Ca3Ni4Si4 (space group I-43m) by r2SCAN (remark: metallic, and in good metals electrons carry most of the heat) → electron thermal conductivity ke at 300 K (WF law) 20 W m-1 K-1, B/G 1.90, speed of longitudinal sound waves 6.46 km/s, vt 3.59 km/s, vm 4.00 km/s, ΘD 467 K, minimum lattice thermal conductivity 1.2 W m-1 K-1
Zr5Pb3Sn (space group P6_3/mcm) by r2SCAN → density of states at the Fermi energy 0.49 per eV per atom
MgCuInS3 (space group Cm) by evGW0@r²SCAN → calculated VBM–CBM gap 1.36 eV
YVO2(SeO3)2 (space group Aem2), hole carriers by HSE06+SOC → S (900 K, doping 1e+18 cm⁻³) 688 μV K⁻¹, S (900 K, doping 1e+19 cm⁻³) 490 μV K⁻¹, S (900 K, doping 1e+20 cm⁻³) 292 μV K⁻¹, S (900 K, doping 1e+21 cm⁻³) 105 μV K⁻¹
Ho5Au2Bi (space group I4/mcm) by r2SCAN → number of interstitial electrons per formula unit 0.12
Heusler MnCo2Sn, -3% biaxial strain in the (001) plane by PBEsol → calculated VBM–CBM gap 0.00 eV
γ-NaAlO2 by r2SCAN (remark: without LO-TO splitting) → top zone-centre optical mode 879 cm⁻¹
MnAm2SbO7 (space group Imma) by r²SCAN+U → abs(CQ) for Sb 185 MHz, max. NQR freq. (Sb) 54.0 MHz
KBCl4 (space group P21/m) by HSE06 → calculated VBM–CBM gap 7.33 eV
Zr9Re4P (space group P6_3/mmc) by r2SCAN → shortest Re–Re distance 2.69 Å, dNN(Zr–P) 2.69 Å, dNN(Zr–Re) 2.93 Å
MgO2 (space group Pa-3), +3% uniaxial strain along [001] by AM05 (remark: without LO-TO splitting) → top zone-centre optical mode 906 cm⁻¹
SnTaO3 (space group C2) by r2SCAN → DOS at the Fermi level (SOC included) 0.00 per eV per atom